r2SCAN+U predicts that Cr(BF4)F (space group C2/c) has an effective density of states in the valence band at 300 K of 1e+21 per cm³ and a valence-band separation E_v1 − E_v2 within the VBM spin channel of 0.00 eV.
r2SCAN+rVV10 gives magnesium oxide (001) covered by hafnium(0001) (remark: this method failed a lab check: a work of adhesion's change between two substrates) a W_sep of 1.17 J m⁻², an effective work of adhesion min(W_sep, 2γ_metal) of 1.17 J m⁻² and a contact angle (CA) of 117 deg.
HSE06 hybrid DFT gives Bi2O2S (space group Pnnm, no. 58) a lowest optical phonon frequency at Γ (imaginary shown as negative) of 17.15 cm-1.
r2SCAN+rVV10 predicts that a-Si0.49Y0.3B0.21O1.745 (remark: a learned potential made the glass) has a vibrational specific heat (harmonic, T = 100 K) of 0.238 J/g·K, a vibrational specific heat (harmonic, T = 150 K) of 0.362 J/g·K, a vibrational specific heat (harmonic, T = 200 K) of 0.462 J/g·K, a vibrational specific heat (harmonic, T = 250 K) of 0.544 J/g·K, a vibrational specific heat (harmonic, T = 300 K) of 0.610 J/g·K and a vibrational specific heat (harmonic, T = 400 K) of 0.710 J/g·K.
r2SCAN+rVV10 predicts that Na3Ag3MgBr8 (space group R-3m, no. 166) has an EFG tensor eigenvalue V_zz for Na of -0.155 ×10²¹ V/m², an electric field gradient asymmetry η at the sodium nucleus of 0.69, an unsigned quadrupole coupling constant (QCC) of Na of 0.390 MHz, a max. NQR freq. (Na) of 0.210 MHz, an EFG tensor eigenvalue V_zz for Ag of 1.04 ×10²¹ V/m² and an electric field gradient asymmetry η at the silver nucleus of 0.45.
GGA-PBEsol predicts that zinc-blende BeS (space group F-43m, no. 216) (-2% uniaxial strain along [001]) (remark: without LO-TO splitting) has a highest phonon wavenumber at q = 0 (without LO–TO splitting) of 585 cm-1.
SOGGA11 predicts that C8H8BrNSe2 (space group P2_1, no. 4) (at 2 GPa) has a calculated band gap E_g of 1.26 eV.
r2SCAN meta-GGA gives BaMg3In3 (space group Pmmn, no. 59) an avg. Bader charge (Ba) of 1.18 e, an avg. Bader charge (Mg) of 1.37 e and an avg. Bader charge (In) of -1.76 e.
r2SCAN with spin–orbit coupling gives Ba3Sb2P (space group P-62m) (remark: The undoped crystal's own electrons and holes change the coefficient by 10 μV/K or more up to 10¹⁹ per cm³ at 600 K and up to 10²⁰ at 900 K, and the second set's often at heavier doping and lower temperature too. Those values, of which some even have their sign reversed, hang on the gap, and on giving electrons and holes the same relaxation time. r2SCAN usually makes a gap too narrow. HSE06 gives these bands a gap of 0.62 eV) an intrinsic S at T = 300 K (DOS scattering model) of -422 μV K⁻¹, an intrinsic S at T = 600 K (DOS scattering model) of -240 μV K⁻¹ and an intrinsic S at T = 900 K (DOS scattering model) of -210 μV K⁻¹.
GGA-PBEsol predicts that ErMg2La (space group Fm-3m, no. 225) (remark: doubtful: the run may have ended in a false, metastable or unconverged electronic or spin state) has a ΔE_f of -0.02 eV per atom.
r2SCAN meta-GGA predicts that Yb2Cu2O5 (space group Pna21) has a nearest-neighbour bond length d(Cu–O) of 1.92 Å and a nearest-neighbour bond length d(Yb–O) of 2.19 Å.
PBEsol+D3(BJ) gives BCl3 (space group P6_3/m, no. 176) (at 4 GPa) (remark: without LO-TO splitting) a highest phonon wavenumber at q = 0 (without LO–TO splitting) of 939 cm-1.
r2SCAN+U predicts that NiCo2RhO6 (space group R3) has a local magnetic moment on Ni of 1.52 Bohr magnetons and a local magnetic moment on Rh of -0.59 Bohr magnetons.
first-order quasi-harmonic phonons in HSE06 (with r2SCAN's k-mesh correction) predicts that La6WO12 (space group R-3, no. 148) has a HSE06 equilibrium volume at 300 K with phonon contributions of 16.10 Å³ per atom and an absolute ratio of negative- to positive-Grüneisen mode contributions to thermal expansion at 300 K (HSE06) of 0.00 %.
r2SCAN meta-GGA predicts that Au5Sb (space group Cmmm, no. 65) has an Au–Au nearest-neighbor distance of 2.89 Å and a nearest-neighbour bond length d(Au–Sb) of 2.98 Å.
r2SCAN meta-GGA predicts that Ni5PdSbTe2 (space group I4mm, no. 107) has an avg. Bader charge (Ni) of -0.02 e, an avg. Bader charge (Pd) of -0.18 e, an avg. Bader charge (Sb) of 0.28 e and an avg. Bader charge (Te) of 0.00 e.